{"compound": "Bi2TeS2", "space_group": "R3m", "system": "fluorine-for-sulfur substitution (F_S), 3a (0, 0, 0.83), allowed μi giving the lowest defect ΔHf", "method": "r2SCAN+rVV10 with HSE06 band edges", "defect formation energy at the valence band maximum (q = +1) [eV]": -0.37, "defect formation energy at the valence band maximum (q = 0) [eV]": 0.79}
{"compound": "ScPSe3S", "space_group": "P-1", "system": "Sc vacancy, in the growth that favours it most", "method": "r2SCAN+rVV10 with HSE06 band edges", "defect formation energy at the valence band maximum (q = +3) [eV]": 1.07, "defect formation energy at the valence band maximum (q = +2) [eV]": 0.99, "defect formation energy at the valence band maximum (q = +1) [eV]": 1.13, "defect formation energy at the valence band maximum (q = 0) [eV]": 1.89, "defect formation energy at the valence band maximum (q = -1) [eV]": 2.72, "defect formation energy at the valence band maximum (q = -2) [eV]": 4.27}